formula; symmetry; system; observed; theory; remark; result
K3FeO2; P4_12_12; -; -; r2SCAN shifted to the HSE06 gap; -; "computed E_onset − Eg 0.03 eV; direct absorption onset at α = 10 μm⁻¹ 2.73 eV; α_dir(589 nm) 0.00 per μm; ideal solar cell efficiency for a 0.5 μm thick absorber with direct absorption only 9.4 %"
LaGaSb2; C222_1; -; -; r2SCAN+rVV10; -; minimum anti-site pair energy 0.85 eV
Y2Ir3Cu; R-3m; 193Ir Mössbauer spectroscopy; -; r²SCAN; -; Ir isomer shift relative to Ir metal 0.99 mm/s
Si(111)/NiSi(100) heterointerface with Al atoms occupying Si sites; -; at a coverage of 0.65 × 10¹⁴ atoms cm⁻²; -; r²SCAN; "an idealized interface; this method failed its lab check"; n-type SBH modulation by the interfacial dopant, relative to the undoped contact 0.02 eV
Mn3PdC; Pm-3m; -; -; MACE-MPA-0 (machine-learned potential); not the ground state; lowest zone-center optical phonon frequency (negative if imaginary) 130.6 cm^-1
HfSb; P213; neutral Hf vacancy, Hf-rich; -; r²SCAN; -; defect formation energy 2.20 eV
magnesium selenide; P6_3/mmc; -; "MgSe (rock salt, Fm-3m): density = 4.21 g/cm³; MgSe (zinc blende, F-43m): band gap = 4.05 eV (300 K)"; HSE06+D3; -; "computed Eg^dir 3.00 eV; computed energy gap including spin-orbit interaction 2.97 eV; density 3.66 g/cm3; energy relative to the most stable decomposition products 112 meV atom⁻¹"
MgCu2-type LuAl2; -; -; -; MS2; -; formation energy from the elements -0.51 eV atom⁻¹
gamma-tellurium dioxide; -; interstitial Li atom (Li_i); -; r2SCAN, against HSE06's band edges; -; "donor transition level below the conduction band minimum 0.93 eV; acceptor ionisation energy (EA − EV) 3.44 eV; min(ET − EV, EC − ET) for the deepest defect level 0.93 eV"
ScB2/3C-SiC (110) stack; -; -; -; r2SCAN with HSE06 band edges; this method failed its lab check; "φBn 0.80 eV; φBp 1.42 eV"
NbMo3SSe7; P3m1; -; -; rVV10; -; density of states N(E) averaged over approximately EF ± 0.4 eV 0.233 states/eV per atom
CaGeF6; R-3; holes; -; r2SCAN + spin-orbit coupling; The holes are so heavy that they may hop rather than move in bands, which the calculation assumes; "900 K Seebeck coefficient when doped to 1e+18 carriers per cubic centimeter 976 uV/K; 900 K Seebeck coefficient when doped to 1e+19 carriers per cubic centimeter 778 uV/K; 900 K Seebeck coefficient when doped to 1e+20 carriers per cubic centimeter 580 uV/K; 900 K Seebeck coefficient when doped to 1e+21 carriers per cubic centimeter 381 uV/K"